First-principles data

We ran DFT-PBEsol on AgRuScY (P4mm) and found that its volume is 19.3 Å³/atom.
When Ag3Sc3HfSe8 (R-3m) is calculated with DFT-r2SCAN, the volume is 23.3 Å³/atom.
When SbGa3P4 (P3m1) is calculated with DFT-r2SCAN, the density is 4.154 g/cm³, the mean distance to the nearest neighbour is 2.391 Å, the lattice constant a is 3.855 Å, the lattice constant c is 14.13 Å and the mean distance from the Sb site to its 4 nearest neighbours is 2.770 Å.
When Ir2Y5O12 (C2/m) is calculated with DFT-r2SCAN, the elastic constant (C11) is 289 GPa, the elastic constant (C12) is 103 GPa, the elastic constant (C13) is 112 GPa, the elastic constant (C22) is 301 GPa, the elastic constant (C23) is 106 GPa and the elastic constant (C33) is 246 GPa.
We ran DFT-r2SCAN on InNaO2 (R-3m) and found that its hole mass (in the ab plane) is 2.1 m_e and its hole mass (along c) is 13 m_e.
We ran DFT-HSE06 on K3NdV2O8 (P21/m) (remark: 4f levels left out) and found that its computed least direct gap is 5.27 eV.
When In3AuNi (P2/m) is calculated with DFT-PBEsol, the density of states within about 0.2 eV of the Fermi level is 0.319 states/eV per atom.
We ran DFT-r2SCAN on Y4NiAl (F-43m) and found that its plasma frequency is 1.61 eV, its rms Fermi velocity is 1.57 ×10⁵ m/s and its resistivity times mean free path is 32.5 ×10⁻¹⁶ Ω m².